| crystal | symmetry | theory | remark | magnetic moment [μB per formula unit] |
|---|---|---|---|---|
| tetragonal Cu2LaBaO5 | P4/mmm, #123 | r2SCAN meta-GGA | - | 0.00 |
| orthorhombic PdBa | Cmcm, #63 | GGA-PBE | - | 0.00 |
| tetragonal Fe2Sr3O5Cl2 | I4/mmm, #139 | GGA-PBE | other calculations of this phase find no net moment | 8.26 |
| tetragonal AlMn3V2 | P4/mmm, #123 | LAK | doubtful | 4.48 |
| CoTe3 | P-31m | r2SCAN+rVV10 | - | 0.00 |
| K2Cd(N3)4 | P-4 | r2SCAN meta-GGA | - | 0.00 |
| monoclinic CrLiF5 | P2_1/c, #14 | PBE+U | - | 0.00 |
| monoclinic Fe2Cs4S5 | Cm, #8 | HSE06 hybrid DFT | not the ground state | 8.00 |
| cubic YTlCs2Br6 | Fm-3m, #225 | r2SCAN+rVV10 | - | 0.00 |
| orthorhombic GaBeBS4 | P222, #16 | HSEsol | - | 0.00 |
| rhombohedral IrCsSe2 | R3m, #160 | GGA-PBE | - | 0.00 |
| orthorhombic Ni2PdFeB2 | Fmm2, #42 | GGA-PBEsol | another spin order may be lower | 1.88 |
| triclinic CaCu3CoGe2TaO12 | P-1, #2 | HSE06 hybrid DFT | the magnetic order is undecided | 1.0 |
| tetragonal VTiSb | P4/nmm, #129 | r2SCAN meta-GGA | - | 0.00 |
| monoclinic CrAlTi3N5 | Cm, #8 | r2SCAN meta-GGA | another spin order may be lower | 1.34 |
| tetragonal Y11Ge10 | I4/mmm, #139 | r2SCAN meta-GGA | - | 0.00 |
| trigonal Sr2SiMnO6 | P-3m1, #164 | PBE0 | not the ground state | 3.0 |
| tetragonal AlInCuTe4 | P4/nmm, #129 | r2SCAN+rVV10 | - | 0.00 |
| tetragonal SrZnC2O6 | I-42d, #122 | r2SCAN meta-GGA | - | 0.00 |
| hexagonal Al5RuY3 | P-62m, #189 | r2SCAN meta-GGA | - | 0.00 |
| Ti3Re2AlB4 | P63/mmc | r2SCAN meta-GGA | - | 0.00 |
| cubic ZnMnIn2F6 | Fm-3m, #225 | r2SCAN meta-GGA | other calculations of this phase find no net moment | 5.0 |
| monoclinic NpIn3Cl6 | P2_1/c, #14 | r2SCAN+U | - | 4.0 |
| NbVRh4Sn2 | Cmmm | r2SCAN+SOC | not the ground state | 2.26 |